Simulation summary

Within r2SCAN meta-GGA, Th2ScCPO2 (space group No. 160) is found to have a total magnetic moment of 0.00 μB per formula unit.
Ni3Bi4O6F6 (space group No. 217) was studied in r2SCAN meta-GGA (remark: another spin order may be lower), where its total magnetic moment equals 1.99 μB per formula unit.
Within HSE06+D3, SiS2F12 (space group No. 58) is found to have a total magnetic moment of 0.00 μB per formula unit.
Y4As2S3 (space group No. 164) was studied in r2SCAN+rVV10, where its total magnetic moment equals 0.00 μB per formula unit.
the hafnium zirconium molybdenum selenide Hf2ZrMoSe8 (space group No. 12) was studied in r2SCAN+rVV10 (remark: doubtful: the cell isn't fully relaxed; another spin order may be lower), where its total magnetic moment equals 2.06 μB per formula unit.
Within HSE06 hybrid DFT, the Co-Ni compound Co7Ni5 (space group No. 25) (remark: doubtful: the cell isn't fully relaxed) is found to have a total magnetic moment of 19.06 μB per formula unit.
Within DFT (PBEsol), the chromium cobalt boride CrCoB (space group No. 62) is found to have a total magnetic moment of 0.00 μB per formula unit.
the Lu-Mn-Pt compound Lu2MnPt2 (space group No. 71) was studied in DFT (PBEsol), where its total magnetic moment equals 0.00 μB per formula unit.
Within r2SCAN meta-GGA, B2 NiZn (remark: the magnetic order is undecided) is found to have a total magnetic moment of 0.19 μB per formula unit.
Within r2SCAN+rVV10, AgAsSe2 (space group No. 15) is found to have a total magnetic moment of 0.00 μB per formula unit.
the sodium barium copper oxide NaBa2CuO3 (space group No. 123) was studied in r2SCAN meta-GGA, where its total magnetic moment equals 0.00 μB per formula unit.
Within r2SCAN+rVV10, C8H3ClN3OS4 (space group No. 33) is found to have a total magnetic moment of 0.97 μB per formula unit.
BaMn2Cu3GeAs2 (space group P4mm) was studied in r2SCAN meta-GGA, where its total magnetic moment equals 0.00 μB per formula unit.
Within PBE+D3(BJ), CuSO4 (space group No. 216) (remark: another spin order may be lower) is found to have a total magnetic moment of 1.00 μB per formula unit.
Cd6Zn(SH)S6Cl (space group No. 31) was studied in r2SCAN+rVV10, where its total magnetic moment equals 0.00 μB per formula unit.
Within r2SCAN meta-GGA, the calcium nickel oxide CaNiO3 (space group No. 148) is found to have a total magnetic moment of 0.00 μB per formula unit.